Simulation summary

tetragonal Mo$_{3}$B$_{2}$(100) on top of orthorhombic ThS$_{2}$(100)
functional: r2SCAN+rVV10
remark: this method failed a lab check: work of separation
work of separation: 2.18 J/m²

CaTiS3 in Pnma, electrons
functional: r2SCAN+SOC
remark: The undoped crystal's own electrons and holes change the coefficient by 10 μV/K or more up to 10¹⁸ per cm³ at 600 K and up to 10¹⁹ at 900 K, and the second set's often at heavier doping and lower temperature too. Those values hang on the gap, and on giving electrons and holes the same relaxation time. r2SCAN usually makes a gap too narrow. HSE06 gives these bands a gap of 1.00 eV
Seebeck coefficient at 600 K (doping 1e+18 per cm³): -490 μV/K
Seebeck coefficient at 600 K (doping 1e+19 per cm³): -465 μV/K
Seebeck coefficient at 600 K (doping 1e+20 per cm³): -272 μV/K
Seebeck coefficient at 600 K (doping 1e+21 per cm³): -99 μV/K

C$_{12}$H$_{8}$FeMoN$_{2}$O$_{4}$ in P2$_{1}$/m
functional: r2SCAN+rVV10
site moments (Fe): 3.42 μB

a-Al-Si-Y-O (cation ratio Al:Si:Y = 48:39:13)
functional: a learned potential
density: 2.948 g/cm³
number density: 76.466 atoms/nm³
mean coordination of the cations: 4.495

Ti4Co3Ir in R-3m
functional: r2SCAN meta-GGA
absorption of a small sphere in water (400 to 700 nm): 7.5 μm²/μm³
absorption of a small sphere in water (700 to 1350 nm): 4.9 μm²/μm³

CrB-type ZrPd
functional: r2SCAN meta-GGA
wavelength (dip in reflectance): 400 nm
reflectance (dip in reflectance): 39 %

Mn2 Si1 V1 in Fm-3m
functional: r2SCAN meta-GGA
volume: 11.2 Å³ per atom

D03 Fe$_{3}$Ge, Fe-site Ag (Ag$_{\mathrm{Fe}}$) (next to 8 Fe), 1 out of 24
functional: r2SCAN meta-GGA
density of states within about 0.4 eV of the Fermi level: 0.721 states/eV per atom
spin polarisation near the Fermi level: -45.54 %
net spin moment of the cell: 51.94 μB
largest spin moment on one atom: 2.628 μB

Al11 Se16 in P-4m2
functional: r2SCAN meta-GGA
contrast of the reflectance between polarisations at 633 nm: 0 points
mean ε2 of the transitions between bands from 800 to 2500 nm: 0.8
mean absorption of a small sphere in water from 700 to 1350 nm: 1.57 μm² per μm³
mean absorption of a small sphere in water from 400 to 700 nm: 0.8 μm² per μm³

Al1 Co2 Fe2 Ga1 Zr2 in P-4m2
functional: r2SCAN meta-GGA
remark: The state that began with all its spins parallel has lost its moments, and lies 48 meV per spin above this order in r2SCAN, which is far less than parallel spins do in the model. So its spins don't follow the model, and none of these values can be relied on
Neel temperature: 785 K
mean field temperature: 936 K
Curie Weiss temperature: -416 K
magnon bandwidth: 604 meV
fastest magnon speed: 110 km/s

Ba5 N5 Ta1 in Pbcm
functional: r2SCAN shifted to the HSE06 gap
calculated onset above band gap: 0.52 eV
onset of direct absorption at 10 per μm: 2.87 eV
direct absorption at 589 nm: 0.011 per μm
efficiency of an ideal solar cell 0.5 μm thick by direct absorption: 11.0 %

Al1 As3 In2 in I-4m2, In-site Cr (Cr$_{\mathrm{In}}$)
functional: r2SCAN+rVV10 with HSE06 band edges
unpaired electrons (charge +1): 2
unpaired electrons (charge 0): 3
unpaired electrons (charge -1): 4